Calculated properties

* LiNiPtO₄ (space group Imma, #74): r2SCAN+U volume of the unit cell (28 atoms) 295.7 Å³, volume per atom 10.56 Å³
* Au₆In₂SnSb (space group Pmm2, #25): PET-OMat-S (machine-learned potential) volume of the unit cell (Z = 1) 229.4 Å³, volume per atom 22.94 Å³
* silicon dioxide (space group I4₁/amd, #141): DFT (PBE) volume of the unit cell (12 atoms) 106.1 Å³, volume per atom 8.840 Å³
* Ba2PdPt (space group P21/m): r2SCAN meta-GGA volume of the unit cell (8 atoms) 240.2 Å³, volume per atom 30.02 Å³
* scandium tantalate (space group Cmmm, #65): SevenNet-0 (machine-learned potential) volume of the unit cell 146.9 Å³, number of formula units Z 2
* Nb₆FePd (space group Pm3̄, #200): HSE06 hybrid DFT volume of the unit cell (Z = 1) 131.6 Å³, volume per atom 16.46 Å³
* LiMn8Ge3 (space group Immm): r2SCAN meta-GGA volume of the unit cell (24 atoms) 312.5 Å³, volume per atom 13.02 Å³
* Cu₂ZnSnO₄ (space group P4mm, #99): rev-vdW-DF2 volume of the unit cell 115.9 Å³, number of formula units Z 1
* Li3AgLu4Se8 (space group P-3m1): DFT-LDA volume of the unit cell 334.7 Å³, number of atoms in the cell 16
* SrMn2O4 (space group C2/c): DFT (PBE) volume of the unit cell (28 atoms) 378.0 Å³
* TiVZn₄ (space group P4/mmm, #123): DFT (PBEsol) volume of the unit cell (Z = 1) 82.74 Å³
* YZnSbO (space group P4/nmm): MACE-MPA-0 (machine-learned potential) volume of the unit cell (Z = 2) 162.0 Å³
* alpha-BFO: PBE+U volume of the unit cell (hexagonal axes, 30 atoms) 388.8 Å³
* PaGeMoO₆ (space group P3̄1c, #163): r2SCAN+U volume of the unit cell (18 atoms) 216.5 Å³
* La₂C₂P₄ClF (space group Pm, #6): HSE06 hybrid DFT volume of the unit cell 220.5 Å³, number of atoms in the cell 10, volume per atom 22.05 Å³
* Ga₄AlBN₆ (space group R3, #146): AM05 volume of the unit cell (hexagonal axes, Z = 3) 364.7 Å³, volume per atom 10.13 Å³
* BaPbSn₂O₆ (space group Imm2, #44): r2SCAN meta-GGA volume of the unit cell 278.8 Å³, number of formula units Z 2
* LaO(O₂) (space group Cmcm, #63): r2SCAN meta-GGA volume of the unit cell (Z = 4) 215.4 Å³
* Ga₅P₄Sb (space group I4̄m2, #119): PET-OMat-S (machine-learned potential) volume of the unit cell 450.5 Å³, number of atoms in the cell 20, volume per atom 22.53 Å³
* GeSi₁₁ (space group Cm, #8): Tersoff (force field) volume of the unit cell 485.6 Å³, number of formula units Z 2
* rock-salt SrS (space group Fm-3m): DFT-LDA volume of the unit cell 205.6 Å³, number of atoms in the cell 8
* BaGeAsP (space group I212121): r2SCAN meta-GGA volume of the unit cell 435.6 Å³, number of atoms in the cell 16
* B2 cesium bromide: MS0 volume of the unit cell 82.81 Å³, number of formula units Z 1, volume per atom 41.40 Å³
* potassium tribromide (space group R3̄m, #166): PBEsol+D3(BJ) volume of the unit cell (hexagonal axes) 517.5 Å³, number of formula units Z 3